First-principles data

At the r2SCAN meta-GGA level, Y2NiPd in Pmc21 shows an interband ε2 (3 eV) of 11 and an interband ε2 (5 eV) of 6.6.
At the r2SCAN+U level, monoclinic Na5EuNbP4 in Cc shows a Curie Weiss temperature of -7.8 K.
According to r2SCAN meta-GGA, NaCl-type hafnium(IV) carbide has a bulk modulus of 246 GPa. When it is measured, the bulk modulus is 241 GPa (298 K).
At the a dielectric-dependent hybrid with spin–orbit coupling level, La0.5Y0.5Sc0.75Lu0.25O3/PbZrO3 on La0.5Y0.5Sc0.75Lu0.25O3(001) shows a hole barrier from the first layer into the second of -0.540 eV, a calculated first layer's gap of 6.160 eV and a calculated second layer's gap of 3.347 eV.
At the full matrix elements in PBEsol, on HSE06's bands level, BaHgO2 in R-3m shows an electron mobility from full matrix elements of 15 cm²/(V s).
At the r2SCAN with spin–orbit coupling level, SbOF in P21/c shows a valence spin splitting of 0.00 meV, a valence spin splitting coefficient α of 0.00 eV Å, a conduction spin splitting of 0.00 meV and a conduction spin splitting coefficient α of 0.00 eV Å.
According to r2SCAN meta-GGA, PdPt5 in P4/mmm has a mean interband ε2 from 800 to 2500 nm of 52.
At the r2SCAN meta-GGA level, rhombohedral K2PbCr2O8 in R-3m shows an electron mass (in the ab plane) of 1.3 m_e.
At the r2SCAN+rVV10 with HSE06 band edges level, FeAl3Si2(001) on RbDyO2(0001) (remark: this method failed a lab check: a barrier's change between two metals on one substrate; 4f levels left out) shows an electron barrier of 4.32 eV and a hole barrier of 0.715 eV.
According to r2SCAN+rVV10, tetragonal sodium bismuth disulfide in P41212 has a net magnetic moment of 0.0 μB per atom.
At the r2SCAN meta-GGA level, monoclinic Ca2ZnPN in P21/m shows a rms displacement at 298 K (Ca, a) of 0.092 Å, a rms displacement at 298 K (Ca, b) of 0.086 Å, a rms displacement at 298 K (Ca, c) of 0.087 Å, a rms displacement at 298 K (Zn, a) of 0.078 Å, a rms displacement at 298 K (Zn, b) of 0.088 Å and a rms displacement at 298 K (Zn, c) of 0.102 Å.
At the r2SCAN meta-GGA level, rhombohedral BiGaO3 in R3c shows a vibrational free energy (50 K) of 57 meV/atom, a vibrational free energy (100 K) of 54 meV/atom, a vibrational free energy (200 K) of 42 meV/atom, a vibrational free energy (298 K) of 22 meV/atom, a vibrational free energy (600 K) of -77 meV/atom and a vibrational free energy (1000 K) of -265 meV/atom.
According to r2SCAN+rVV10, monoclinic antimony telluride iodide in C2/m (at 600 K) has a cubic forces at classical thermal displacements percent of harmonic of 27, a four phonon percent of heat carrying phonons scattering of 20 and a tunnelling percent of conductivity of 15.
At the Boltzmann equation in r2SCAN level, cubic RhSbTe in P213 shows a share of the lattice thermal conductivity that is tunnelling between modes at 300 K by the Boltzmann equation in r2SCAN of 1.01 %, a ratio of the best direction's lattice thermal conductivity to the worst's at 300 K by the Boltzmann equation in r2SCAN of 1.00, a lattice thermal conductivity in its worst direction at 300 K by the Boltzmann equation in r2SCAN of 16.44 W/(m K), a mean width of the phonons, as a share of their frequency, at 300 K by the Boltzmann equation in r2SCAN of 0.24 % and a mean lattice thermal conductivity at 300 K by the Boltzmann equation in r2SCAN of 16.44 W/(m K).
According to r2SCAN meta-GGA, monoclinic Au2Zn8Ga in C2/m has an absorption of a small sphere in water (400 to 700 nm) of 8.3 μm²/μm³ and an absorption of a small sphere in water (700 to 1350 nm) of 1.7 μm²/μm³.
At the r2SCAN+rVV10 level, monoclinic Ba6AuP3 in P21/m shows a hole mass (along c) of 0.67 m_e, a hole mass (along b) of 2.1 m_e and a hole mass (normal to the bc plane) of 3.0 m_e.
At the r2SCAN meta-GGA level, the (511) surface plane of cubic nickel disulphide (remark: may be polar) shows a surface energy of 0.8 J/m².
At the r2SCAN+rVV10 level, Ir(111)/CaO(100) (remark: this method failed a lab check: work of separation) shows a work of separation of 1.10 J/m².
At the r2SCAN meta-GGA level, tetragonal LuZn12 in I4/mmm shows a plasma frequency of 5.95 eV, a rms Fermi velocity of 10.8 ×10⁵ m/s, a resistivity times mean free path of 15.6 ×10⁻¹⁶ Ω m², a lowest plasma frequency of 5.24 eV, a highest plasma frequency of 7.16 eV and a resistivity times mean free path along best axis of 11.1 ×10⁻¹⁶ Ω m².
According to r2SCAN+rVV10, orthorhombic Hg4SeS3 in Pmn21 has an elastic constant (C11) of 76.9 GPa, an elastic constant (C12) of 48.3 GPa, an elastic constant (C13) of 45.4 GPa, an elastic constant (C22) of 70.6 GPa, an elastic constant (C23) of 43.2 GPa and an elastic constant (C33) of 88.7 GPa.
At the r2SCAN+rVV10 level, rhombohedral Tl4Tb3TmS8 in R-3m shows a nearest neighbours (Tm–S) of 2.71 Å, a nearest neighbours (Tb–S) of 2.75 Å and a nearest neighbours (Tl–S) of 3.20 Å.
At the r2SCAN meta-GGA level, rhombohedral LaCuO3 shows a rms displacement at 298 K (La, c) of 0.072 Å, a rms displacement at 298 K (La, perpendicular to c) of 0.073 Å, a rms displacement at 298 K (Cu, c) of 0.055 Å, a rms displacement at 298 K (Cu, perpendicular to c) of 0.056 Å, a rms displacement at 298 K (O, c) of 0.095 Å and a rms displacement at 298 K (O, perpendicular to c) of 0.087 Å.
According to r2SCAN meta-GGA, monoclinic BaNb3O7N in Cm has an electrons per atom (filled shells, N 2p) of 4.1 and a band centre from the valence band top (filled shells, N 2p) of -1.18 eV.
According to MS0, the (110) surface plane of orthorhombic CaPtAl4 in Cmcm (12.1 Å film) (remark: doubtful: it includes the strain energy of another functional's geometry) has a surface energy of 1.3 J/m².
According to r2SCAN meta-GGA, monoclinic LaRuAl11 in C2/m has an electrons per atom (filled shells, La 5d) of 2.4, a band centre from the Fermi level (filled shells, La 5d) of -2.72 eV, an electrons per atom (filled shells, La 4f) of 0.2, a band centre from the Fermi level (filled shells, La 4f) of -1.34 eV, an electrons per atom (filled shells, Ru 4d) of 7.7 and a band centre from the Fermi level (filled shells, Ru 4d) of -2.89 eV.
According to HSE06 hybrid DFT, rhombohedral Cs2CaS2O8 in R-3m has a calculated smallest direct gap of 7.421 eV.
At the MACE-MPA-0 (machine-learned potential) level, trigonal Ba3SrTa2S9 in P-3m1 shows a lowest optical phonon at the zone centre (negative if imaginary) of -88.25 cm⁻¹.
According to r2SCAN meta-GGA, triclinic Sr3Al4O9 in P-1 has a Frohlich coupling (hole) of 12 and a Frohlich coupling (electron) of 2.6.
At the r2SCAN+U+rVV10 level, monoclinic RbTl2MoCl8 in P2/m shows a formation energy of -1.2 eV per atom.
At the r2SCAN+rVV10 level, triclinic C22H18N4O4 in P-1 shows an elastic constant (C44) of 14.5 GPa, an elastic constant (C55) of 5.6 GPa, an elastic constant (C66) of 7.3 GPa, an elastic constant (C14) of 0.0 GPa, an elastic constant (C15) of 1.3 GPa and an elastic constant (C16) of 0.1 GPa.
According to MACE-MPA-0 (machine-learned potential), cubic HfFeRhAl in F-43m has a volume of 15 Å³ per atom.
At the HSE06 hybrid DFT level, 6H-CdI2 in P3m1 shows a calculated band gap of 3.2 eV. Measurements on CdI2 (phase not stated) find a band gap of 3.1 eV (bulk).